Simulation summary

Within r2SCAN+rVV10, trigonal Ba2TeI2 (space group P-3m1) is found to have an electron affinity of the monolayer of 3.53 eV, a geometric thickness of one layer (without vdW radii) of 7.71 Å, a single-layer strain on separation from the parent crystal of -1.0 %, a d_interlayer (bulk) of 10.63 Å and a distance of closest approach between atoms of different layers of 4.25 Å.

orthorhombic Ir2ZrMg2 (space group Cmmm) was studied in r2SCAN, where its ħω_p (intraband, unscreened) equals 4.45 eV, its lowest principal unscreened plasma frequency equals 2.90 eV, its lowest plasmon energy equals 11.82 eV, its plasmonic quality factor −ε1/ε2 at 633 nm equals 0.02, its solar energy absorption of an opaque layer equals 40 % and its visible light transmittance of a 10 nm film equals 20 %.

trigonal NiCaNa (space group P-3m1) was studied in r2SCAN, where its computed energy gap equals 0.0 eV.

triclinic PuSe2IBr (space group P-1) was studied in r2SCAN+rVV10, where its hull distance equals 28 meV atom⁻¹, its cohesive energy per atom equals 3.61 eV per atom, its crystal density equals 6.17 g/cm3 and its ΔEf with SOC equals -1.201 eV per atom.

tetragonal ordered Rb1.5K0.5S (space group P-4m2) was studied in r2SCAN, where its effective mass of electrons equals 0.36 m₀.

orthorhombic RhZnF7 (space group Imma) was studied in r2SCAN, where its centroid of the Zn-projected phonon DOS equals 184 cm^-1, its centroid of the Rh-projected phonon DOS equals 285 cm^-1 and its centroid of the F-projected phonon DOS equals 313 cm^-1.

Within r2SCAN, monoclinic InCuCd2Se4 (space group Cm) is found to have a crystal density of 5.596 g/cm3, a nearest-neighbor distance averaged over all atoms of 2.529 Å, a unit cell dimension a of 15.67 Å, a lattice constant b of 4.220 Å, a lattice constant c of 7.292 Å and a ∠(a, c) of the conventional cell of 117.7 °.

cubic Pb3SnTe4 (space group Pm-3m) was studied in r2SCAN (remark: doubtful: the gap is so narrow that the bands may be inverted), where its hole effective mass (harmonic mean over directions) equals 0.038 m₀.

Within r2SCAN, monoclinic VTi2Ca3N6 (space group P21/m) (NSP calculation) is found to have an enthalpy of formation of -1.5 eV per atom.

Cu2ZnSnS4 (space group I-4) (+1% uniaxial strain along [001]) was studied in HSE12s, where its lowest optical phonon frequency at Γ (imaginary shown as negative) equals 75.70 cm^-1.

Within r2SCAN, In2VF6 (space group C2/m) (spins ferromagnetic) is found to have a computed energy gap of 0.0 eV.

orthorhombic K2AlSO4F3 (space group Pbcn) was studied in r2SCAN, where its rigidity modulus equals 20.7 GPa, its tensile modulus equals 52.3 GPa, its ν equals 0.27, its crystal density equals 2.77 g/cm3, its bulk modulus under hydrostatic loading equals 36.6 GPa and its AU equals 0.57.